Simulation summary

cubic Al8Rh4Zr3 (Fm-3m) by r²SCAN -> shear modulus G 97.3 GPa, modulus of elasticity 243 GPa, Poisson ratio 0.25, ρ_calc 6.32 g/cm³, bulk modulus (K) 160 GPa, universal anisotropy index A^U 0.11